cubic MoTi₃N₄ (Pm3̄m, no. 221) was studied in r2SCAN, where its unit-cell volume equals 77.04 Å³, its number of atoms in the cell equals 8 and its volume per atom equals 9.630 Å³.
rhombohedral H₃B₇O₉ (R3, no. 146) was studied in PBE, where its unit-cell volume (hexagonal axes, Z = 3) equals 1509 Å³.
orthorhombic BaS₃ (P2₁2₁2, no. 18) was studied in r2SCAN+rVV10, where its unit-cell volume (16 atoms) equals 424.3 Å³.
tetragonal Sn₃RhLa (I4mm, no. 107) was studied in PBEsol, where its unit-cell volume (Z = 2) equals 244.5 Å³ and its volume per atom equals 24.45 Å³.
Within r2SCAN+rVV10, MgSnO3 (P4mm) is found to have a unit-cell volume (5 atoms) of 67.32 Å³.
orthorhombic TiSc₃N₄ (Cmmm, no. 65) was studied in r2SCAN, where its unit-cell volume (16 atoms) equals 172.5 Å³ and its volume per atom equals 10.78 Å³.
Within LDA+U, EuAs2O4I (P4/mmm) is found to have a unit-cell volume (8 atoms) of 120.2 Å³ and a volume per atom of 15.02 Å³.
beta1-Ni₃Si was studied in revPBE+D3, where its unit-cell volume (4 atoms) equals 40.92 Å³.
orthorhombic Al₃Pt (Cmcm, no. 63) was studied in SevenNet-0 (machine-learned potential) (remark: doubtful: it relaxed to a cell whose proportions differ from the given one's by over 8%), where its unit-cell volume equals 256.7 Å³ and its number of atoms in the cell equals 16.
Within PET-OMAD-S (machine-learned potential), monoclinic InScN₂ (C2/m, no. 12) is found to have a unit-cell volume of 284.6 Å³, a number of atoms in the cell of 24 and a volume per atom of 11.86 Å³.
Ca3In3SnBi2 (P-62m) was studied in r2SCAN+rVV10, where its unit-cell volume equals 267.3 Å³ and its number of formula units Z equals 1.
Li2Au4AlSn (R-3m) was studied in r2SCAN, where its unit-cell volume (hexagonal axes, Z = 3) equals 400.3 Å³.
ZrReFe (Amm2) was studied in r2SCAN+rVV10, where its unit-cell volume equals 386.2 Å³, its number of atoms in the cell equals 24 and its volume per atom equals 16.09 Å³.
U2N2ICl (P4mm) was studied in r2SCAN+rVV10, where its unit-cell volume equals 125.0 Å³ and its number of atoms in the cell equals 6.
Within PET-OMAD-S (machine-learned potential), monoclinic Pb₄SSe₂Te (P2/m, no. 10) is found to have a unit-cell volume of 232.5 Å³, a number of atoms in the cell of 8 and a volume per atom of 29.07 Å³.
tetragonal YLaLi₂S₄ (I4̄m2, no. 119) was studied in PBEsol, where its unit-cell volume equals 344.2 Å³, its number of formula units Z equals 2 and its volume per atom equals 21.51 Å³.
Within PBE+U, monoclinic CrSb₃Fe₂O₉ (C2/m, no. 12) is found to have a unit-cell volume (60 atoms) of 770.4 Å³.
Within r2SCAN, tetragonal NiMnN₂ (I4̄2d, no. 122) is found to have a unit-cell volume (Z = 4) of 154.2 Å³.
Within LDA, Sn2GeSi (R3m) is found to have a unit-cell volume (hexagonal axes) of 323.9 Å³ and a number of atoms in the cell of 12.
Within MACE-MPA-0 (machine-learned potential), trigonal Sn₂C₃Si₃ (P3m1, no. 156) is found to have a unit-cell volume of 130.6 Å³ and a number of atoms in the cell of 8.
orthorhombic Sr₃As₂ (Immm, no. 71) was studied in PET-OMAD-S (machine-learned potential), where its unit-cell volume (Z = 2) equals 392.6 Å³.
monoclinic GaAlNi₂Ir₂Ca₄ (C2, no. 5) was studied in PBEsol, where its unit-cell volume equals 387.1 Å³, its number of formula units Z equals 2 and its volume per atom equals 19.35 Å³.
orthorhombic BiLi₂Rb₄Sb (Amm2, no. 38) was studied in HSE06, where its unit-cell volume equals 650.0 Å³ and its number of formula units Z equals 2.
Within PBE, hcp Hf (P6₃/mmc, no. 194) is found to have a unit-cell volume (2 atoms) of 44.91 Å³ and a volume per atom of 22.45 Å³.